orthorhombic ZnAlNO (space group Pmc2₁, #26) by AM05 => unit-cell volume 88.60 Å³, number of atoms in the cell 8, volume per atom 11.08 Å³
defect chalcopyrite ZnIn₂Se₄ by r2SCAN+rVV10 => unit-cell volume 375.1 Å³, number of atoms in the cell 14
chalcopyrite CuGaSe₂ by optB88-vdW => unit-cell volume 372.0 Å³, number of atoms in the cell 16
CsGeBrI2 (space group P4/mmm) by r2SCAN => unit-cell volume 197.6 Å³, number of formula units Z 1, volume per atom 39.51 Å³
rhombohedral LiBiSe₂ (space group R-3m, #166) by PBEsol => unit-cell volume (hexagonal axes) 281.0 Å³, number of formula units Z 3
tetragonal Hf₂SiGeO₈ (space group I-4m2, #119) by revTPSS => unit-cell volume 269.7 Å³, number of atoms in the cell 24
monoclinic ordered AlP₀.₂As₀.₈ (space group Cm, #8) by PET-OMat-S+D3(BJ) (machine-learned potential) => unit-cell volume 444.7 Å³, number of atoms in the cell 20
trigonal As₂O₃ (space group P-3m1, #164) by PBE+D3(BJ)-ATM => unit-cell volume 58.38 Å³, number of formula units Z 1, volume per atom 11.68 Å³
rhombohedral RbKAuI (space group R3m, #160) by r2SCAN+rVV10 => unit-cell volume (hexagonal axes) 501.4 Å³, number of formula units Z 3
trigonal Sr₆IrO (space group P-31m, #162) by HSE06 => unit-cell volume (Z = 1) 323.1 Å³
cubic In₂AuAg (space group Fm-3m, #225) by LDA+SOC => unit-cell volume 308.9 Å³, number of formula units Z 4
tetragonal Na₂ZnSiSe₄ (space group I-42m, #121) by r2SCAN => unit-cell volume (Z = 2) 363.8 Å³